Comparing methods with experiment: heat capacity at 300 K

α-W. Calculations give 24.1 J/(K mol W) with DFT-r2SCAN, 24.18 J/(K mol W) with DFT-PBEsol, 24.25 J/(K mol W) with DFT-PBE and 24 J/(K mol W) with PET-OMAD-S (machine-learned potential). Measurements give 24.6 J/(mol K) (heat capacity, at STP) and 25.4 J/(mol K) (heat capacity, bcc, 273 to 373 K).

NdS (Fm-3m). Calculations give 47.8 J/(K mol NdS) with PBEsol, quasi-harmonic to first order, at constant pressure, with the electrons' part, if any. Measurements give 11.454 cal/(mol K) (heat capacity, 293 K).

hexagonal TaB2. Calculations give 51 J/(K mol TaB2) with PBEsol, quasi-harmonic to first order, at constant pressure, 51.3 J/(K mol TaB2) with DFT-r2SCAN, 51 J/(K mol TaB2) with r²SCAN, quasi-harmonic to first order, at constant pressure, with the electrons' part, if any, 51 J/(K mol TaB2) with PET-OMAD-S (machine-learned potential) and 50.34 J/(K mol TaB2) with DFT-PBEsol. In the lab it is 48.12 J/(mol K) (heat capacity, AlB2 type) and 11.5 cal/(mol K) (heat capacity).

khatyrkite (CuAl2). Calculations give 70.92 J/(K mol CuAl2) with DFT-PBEsol, 70.5 J/(K mol CuAl2) with DFT-r2SCAN and 71.43 J/(K mol CuAl2) with PET-OMAD-S (machine-learned potential). Measurements give 73.56 J/(mol K) (heat capacity, 290 to 373 K, mean over 17-100 C).

η-MgZn2 (P63/mmc). Calculations give 74.1 J/(K mol MgZn2) with DFT-r2SCAN. Measurements give 75 J/(mol K) (heat capacity, 290 to 373 K, mean over 17-100 C), 74.1 J/(mol K) (heat capacity, 298 K) and 74.6 J/(mol K) (heat capacity, 298 K).

α-WB. Calculations give 38.2 J/(K mol WB) with DFT-r2SCAN, 38.26 J/(K mol WB) with DFT-PBEsol and 38.54 J/(K mol WB) with PET-OMAD-S (machine-learned potential). Measurements give 33.52 J/(mol K) (heat capacity, 298.16 K).

rock-salt SrO. Calculations give 45.76 J/(K mol SrO) with DFT-PBEsol, 45.48 J/(K mol SrO) with DFT-r2SCAN, 45.8 J/(K mol SrO) with first-order quasi-harmonic phonons in HSE06 (with r²SCAN's k-mesh correction), 45.28 J/(K mol SrO) with DFT (LDA) and 46.24 J/(K mol SrO) with DFT-PBE. Measurements give 10.67 cal/(mol K) (heat capacity, 298 K), 45.241 J/(mol K) (heat capacity, 298 K), 45 J/(mol K) (heat capacity, 298 K) and 10.762 cal/(mol K) (heat capacity, 298 K).

Al2O3 (R-3c). Calculations give 78.5 J/(K mol Al2O3) with a learned potential, quasi-harmonic to first order, at constant pressure, on a structure that the potential relaxed and DFT didn't. Measurements give 79.04 J/(mol K) (heat capacity, α, corundum, 298 K) and 79 J/(mol K) (heat capacity, corundum, 300 K).